DFT results

CoTa2F12 (space group P-1) / r2SCAN+U+rVV10 / field gradient Vzz (Co) 9.26 ×10²¹ V/m² / field gradient's asymmetry (Co) 0.09 / quadrupole coupling size (Co) 94.1 MHz / highest NQR line (Co) 20.1 MHz / field gradient Vzz (Ta) 5.24 ×10²¹ V/m² / field gradient's asymmetry (Ta) 0.37
rhombohedral Fe4Co8GaSi3 (iron cobalt gallium silicide) (space group R-3m) / r²SCAN / field gradient Vzz (Ga) 0.90 ×10²¹ V/m² / field gradient's asymmetry (Ga) 0.00 / quadrupole coupling size (Ga) 3.73 MHz / highest NQR line (Ga) 1.86 MHz
tetragonal MnNi4Zn5 intermetallic (space group P4/mmm) / r²SCAN / field gradient Vzz (Mn) 0.65 ×10²¹ V/m² / field gradient's asymmetry (Mn) 0.00 / quadrupole coupling size (Mn) 5.21 MHz / highest NQR line (Mn) 1.56 MHz
trigonal RhRuF6 (rhodium ruthenium fluoride) (space group P312) / r²SCAN / field gradient Vzz (F) 16.6 ×10²¹ V/m² / field gradient's asymmetry (F) 0.46
monoclinic SrYCuTe3 (strontium yttrium copper telluride) (space group P2_1/m) / r2SCAN+rVV10 / field gradient Vzz (Sr) -1.66 ×10²¹ V/m² / field gradient's asymmetry (Sr) 0.66 / quadrupole coupling size (Sr) 12.2 MHz / highest NQR line (Sr) 1.96 MHz / field gradient Vzz (Y) -1.32 ×10²¹ V/m² / field gradient's asymmetry (Y) 0.19
monoclinic Pd3PtCu intermetallic (space group P2_1/m) / r²SCAN / field gradient Vzz (Cu) 0.36 ×10²¹ V/m² / field gradient's asymmetry (Cu) 0.68 / quadrupole coupling size (Cu) 1.91 MHz / highest NQR line (Cu) 1.02 MHz
FePd2Pt2 (space group I4/mmm) / r²SCAN / field gradient Vzz (Fe) 1.33 ×10²¹ V/m² / field gradient's asymmetry (Fe) 0.00 / field gradient Vzz (Pd) -2.30 ×10²¹ V/m² / field gradient's asymmetry (Pd) 0.00 / quadrupole coupling size (Pd) 36.6 MHz / highest NQR line (Pd) 11.0 MHz
orthorhombic C4H2BrIN2 (space group Pnma) / r2SCAN+rVV10 / field gradient Vzz (I) 109 ×10²¹ V/m² / field gradient's asymmetry (I) 0.15 / quadrupole coupling size (I) 1807 MHz / highest NQR line (I) 540 MHz / field gradient Vzz (Br) 77.6 ×10²¹ V/m² / field gradient's asymmetry (Br) 0.04
tetragonal SrYCu2 intermetallic (space group P4/mmm) / r²SCAN / field gradient Vzz (Sr) -5.09 ×10²¹ V/m² / field gradient's asymmetry (Sr) 0.00 / quadrupole coupling size (Sr) 37.6 MHz / highest NQR line (Sr) 6.26 MHz / field gradient Vzz (Y) 5.53 ×10²¹ V/m² / field gradient's asymmetry (Y) 0.00
Rb3MnBr7 (space group P4/mbm) / r2SCAN+U+rVV10 / field gradient Vzz (Mn) -1.52 ×10²¹ V/m² / field gradient's asymmetry (Mn) 0.24 / quadrupole coupling size (Mn) 12.2 MHz / highest NQR line (Mn) 3.60 MHz
trigonal La3Pd9PtB2 (lanthanum palladium platinum boride) (space group P-3m1) / r²SCAN / field gradient Vzz (B) -0.27 ×10²¹ V/m² / field gradient's asymmetry (B) 0.00 / quadrupole coupling size (B) 0.270 MHz / highest NQR line (B) 0.135 MHz
tetragonal Ba2Zn3In5 intermetallic (space group P-4m2) / r²SCAN / field gradient Vzz (Ba) 3.61 ×10²¹ V/m² / field gradient's asymmetry (Ba) 0.25 / quadrupole coupling size (Ba) 20.6 MHz / highest NQR line (Ba) 10.4 MHz
SrCa14Mg (space group P4/mmm) / r²SCAN / field gradient Vzz (Sr) -0.17 ×10²¹ V/m² / field gradient's asymmetry (Sr) 0.00 / quadrupole coupling size (Sr) 1.29 MHz / highest NQR line (Sr) 0.214 MHz / field gradient Vzz (Mg) -0.04 ×10²¹ V/m²
monoclinic Sr2Ca3Pt4 intermetallic (space group P2_1/c) / r²SCAN / field gradient Vzz (Sr) -1.45 ×10²¹ V/m² / field gradient's asymmetry (Sr) 0.99 / quadrupole coupling size (Sr) 10.7 MHz / highest NQR line (Sr) 1.63 MHz
monoclinic CsAgTe3 (cesium silver telluride) (space group C2/c) / r2SCAN+rVV10 / field gradient Vzz (Cs) 2.88 ×10²¹ V/m² / field gradient's asymmetry (Cs) 0.30 / quadrupole coupling size (Cs) 0.239 MHz / highest NQR line (Cs) 0.051 MHz / field gradient Vzz (Ag) -15.6 ×10²¹ V/m² / field gradient's asymmetry (Ag) 0.07
K2NaPO4 (space group I-4) / r²SCAN / field gradient Vzz (Na) 2.11 ×10²¹ V/m² / field gradient's asymmetry (Na) 0.00 / quadrupole coupling size (Na) 5.30 MHz / highest NQR line (Na) 2.65 MHz / field gradient Vzz (P) 0.37 ×10²¹ V/m² / field gradient's asymmetry (P) 0.00
monoclinic Zn2MnTe3 (zinc manganese telluride) (space group Cc) / r2SCAN+rVV10 / field gradient Vzz (Mn) 0.27 ×10²¹ V/m² / field gradient's asymmetry (Mn) 0.68 / quadrupole coupling size (Mn) 2.13 MHz / highest NQR line (Mn) 0.595 MHz
In6SnBr8 (space group R-3) / r2SCAN+rVV10 / field gradient Vzz (In) -3.61 ×10²¹ V/m² / field gradient's asymmetry (In) 0.88 / quadrupole coupling size (In) 67.3 MHz / highest NQR line (In) 10.5 MHz / field gradient Vzz (Sn) 1.12 ×10²¹ V/m² / field gradient's asymmetry (Sn) 0.00
tetragonal YPd2Zn4 intermetallic (space group P4_2/mnm) / r²SCAN / field gradient Vzz (Zn) 4.59 ×10²¹ V/m² / field gradient's asymmetry (Zn) 0.23 / quadrupole coupling size (Zn) 13.5 MHz / highest NQR line (Zn) 4.02 MHz
monoclinic C8H14Br2N2O2 (space group P2_1/c) / r2SCAN+rVV10 / field gradient Vzz (O) -13.6 ×10²¹ V/m² / field gradient's asymmetry (O) 0.50 / quadrupole coupling size (O) 8.43 MHz / highest NQR line (O) 2.42 MHz / field gradient Vzz (N) -6.28 ×10²¹ V/m² / field gradient's asymmetry (N) 0.43
tetragonal Ti2TaZn intermetallic (space group P4/mmm) / r²SCAN / field gradient Vzz (Ti) 2.11 ×10²¹ V/m² / field gradient's asymmetry (Ti) 0.79 / quadrupole coupling size (Ti) 12.6 MHz / highest NQR line (Ti) 2.53 MHz / field gradient Vzz (Ta) -4.98 ×10²¹ V/m² / field gradient's asymmetry (Ta) 0.00
usovite-type Ba2CaF14Fe2Mn / r2SCAN+U / field gradient Vzz (Ba) 6.16 ×10²¹ V/m² / field gradient's asymmetry (Ba) 0.38 / quadrupole coupling size (Ba) 35.1 MHz / highest NQR line (Ba) 18.0 MHz / field gradient Vzz (Ca) 3.08 ×10²¹ V/m² / field gradient's asymmetry (Ca) 0.97
Nb6VW (space group Amm2) / r²SCAN / field gradient Vzz (V) 0.22 ×10²¹ V/m² / field gradient's asymmetry (V) 0.54 / quadrupole coupling size (V) 0.274 MHz / highest NQR line (V) 0.057 MHz / field gradient Vzz (W) -2.97 ×10²¹ V/m² / field gradient's asymmetry (W) 0.03
orthorhombic Al3Cu2HfNiY2 (space group Amm2) / r²SCAN / field gradient Vzz (Y) -3.09 ×10²¹ V/m² / field gradient's asymmetry (Y) 0.80 / field gradient Vzz (Hf) -6.29 ×10²¹ V/m² / field gradient's asymmetry (Hf) 0.39 / quadrupole coupling size (Hf) 512 MHz / highest NQR line (Hf) 108 MHz
SrPd2F11 (space group I4/mcm) / r²SCAN / field gradient Vzz (Sr) 2.38 ×10²¹ V/m² / field gradient's asymmetry (Sr) 0.00 / quadrupole coupling size (Sr) 17.5 MHz / highest NQR line (Sr) 2.92 MHz
monoclinic CsLaS4Si (space group P2_1/m) / r2SCAN+rVV10 / field gradient Vzz (Cs) 6.37 ×10²¹ V/m² / field gradient's asymmetry (Cs) 0.32 / quadrupole coupling size (Cs) 0.528 MHz / highest NQR line (Cs) 0.112 MHz / field gradient Vzz (La) -8.98 ×10²¹ V/m² / field gradient's asymmetry (La) 0.96
tetragonal Ba2IrPtGe (barium iridium platinum germanide) (space group P4/nmm) / r²SCAN / field gradient Vzz (Ge) -1.75 ×10²¹ V/m² / field gradient's asymmetry (Ge) 0.00 / quadrupole coupling size (Ge) 8.31 MHz / highest NQR line (Ge) 1.38 MHz
orthorhombic F10OReSb (space group Cmmm) / r2SCAN+rVV10 / field gradient Vzz (Re) 8.65 ×10²¹ V/m² / field gradient's asymmetry (Re) 0.02 / quadrupole coupling size (Re) 406 MHz / highest NQR line (Re) 122 MHz / field gradient Vzz (Sb) 14.1 ×10²¹ V/m² / field gradient's asymmetry (Sb) 0.02
Fr3Mn2Cl8 (space group C2/m) / r2SCAN+U+rVV10 / field gradient Vzz (Mn) -1.49 ×10²¹ V/m² / field gradient's asymmetry (Mn) 0.71 / quadrupole coupling size (Mn) 11.9 MHz / highest NQR line (Mn) 3.31 MHz
triclinic C16H12Cl2CuN2O6 (space group P-1) / r2SCAN+rVV10 / field gradient Vzz (Cu) -7.71 ×10²¹ V/m² / field gradient's asymmetry (Cu) 0.14 / quadrupole coupling size (Cu) 41.0 MHz / highest NQR line (Cu) 20.6 MHz
CsKAs2P (space group Fmmm) / r2SCAN+rVV10 / field gradient Vzz (Cs) 7.03 ×10²¹ V/m² / field gradient's asymmetry (Cs) 0.56 / quadrupole coupling size (Cs) 0.583 MHz / highest NQR line (Cs) 0.121 MHz / field gradient Vzz (K) 1.17 ×10²¹ V/m² / field gradient's asymmetry (K) 0.05
tetragonal FGaO2Sn (space group P4mm) / r²SCAN / field gradient Vzz (Ga) 3.91 ×10²¹ V/m² / field gradient's asymmetry (Ga) 0.00 / quadrupole coupling size (Ga) 16.2 MHz / highest NQR line (Ga) 8.08 MHz / field gradient Vzz (Sn) -18.7 ×10²¹ V/m² / field gradient's asymmetry (Sn) 0.00